Computed values

| compound | space group | system | theory | result |
|---|---|---|---|---|
| Zn3Te2Se | #9 | vacant Se site | HSE06 hybrid DFT | transition level ε(2+/0) measured from the VBM 0.95 eV; transition level ε(2+/0) measured down from the CBM 1.28 eV; transition level ε(0/2-) measured from the VBM 1.71 eV; transition level ε(0/2-) measured down from the CBM 0.52 eV |
| DyVO4 | #88 | - | r2SCAN meta-GGA | Dy root mean square displacement (1D RMSD) at 298 K 0.065 Å; V root mean square displacement (1D RMSD) at 298 K 0.062 Å; O root mean square displacement (1D RMSD) at 298 K 0.082 Å |